Calculated properties

- FeNb4Si (P4/mcc): GGA-PBE unit-cell volume (Z = 2) 193.6 Å³
- PbPtS3Te (P3m1): rVV10 cell volume (Z = 1) 147.9 Å³
- InRh2Ti (P4/mmm): r²SCAN conventional cell volume 62.48 Å³, number of atoms in the cell 4
- YSc3Ni2 (Pmc21): r²SCAN unit cell volume (12 atoms) 246.2 Å³
- CuPt-ordered AlAs2Ga: vdW-DF-cx cell volume (hexagonal axes) 288.3 Å³, number of formula units Z 3
- CuScSn2O6 (R3): GGA-PBE unit-cell volume (hexagonal axes) 375.9 Å³, number of atoms in the cell 30
- Ba7Ca8NiO32 (P1): PBE0 unit-cell volume (48 atoms) 707.5 Å³
- Mg2Zn3Se2Te3 (R3m): GGA-PBEsol unit cell volume (hexagonal axes) 823.9 Å³, number of atoms in the cell 30
- HgSe (P42/mnm): r²SCAN volume of the conventional unit cell 250.3 Å³, number of formula units Z 4
- Co3Li4O8Ru (R-3m): PBE+U unit cell volume (hexagonal axes, Z = 3) 444.5 Å³
- Fe3Mn3Ni2Zr4 (Amm2): r²SCAN volume of the unit cell (Z = 2) 367.2 Å³
- TaB4 (P63/mmc): HSE cell volume 86.62 Å³, number of atoms in the cell 10
- antifluorite lithium selenide: PET-OMat-S+D3(BJ) (machine-learned potential) unit cell volume (12 atoms) 200.0 Å³
- Cd3Zn3S2Se4 (P3m1): PET-OMat-S (machine-learned potential) unit cell volume 305.8 Å³, number of formula units Z 1, volume per atom 25.48 Å³
- CoCrO6W (P312): r²SCAN unit-cell volume 86.22 Å³, number of atoms in the cell 9, volume per atom 9.580 Å³
- Sn4ZnO5 (R-3m): SevenNet-0 (machine-learned potential) volume of the conventional unit cell (hexagonal axes, 30 atoms) 454.0 Å³
- lithium hexafluorostannate (P321): GGA-PBEsol volume of the conventional unit cell (27 atoms) 311.7 Å³
- ZrAuZn4 (P6/mmm): OFR2 cell volume 94.09 Å³, number of formula units Z 1, volume per atom 15.68 Å³
- GeHfCSn (R3m): rev-vdW-DF2 unit cell volume (hexagonal axes, 12 atoms) 250.5 Å³
- CrFe2Ni5 (I4/mmm): r²SCAN volume of the conventional unit cell 178.6 Å³, number of atoms in the cell 16
- CoCu3 (Pmmm): PET-OMat-S (machine-learned potential) unit cell volume (4 atoms) 46.32 Å³, volume per atom 11.58 Å³
- LuVO3 (Pnma): GGA-PBE volume of the unit cell 221.4 Å³, number of atoms in the cell 20, volume per atom 11.07 Å³
- As2Ga3P (Cm): GGA-PBE unit-cell volume 544.8 Å³, number of formula units Z 4
- ordered Hf0.75Zr0.25O2 (Amm2): r²SCAN unit cell volume 264.6 Å³, number of atoms in the cell 24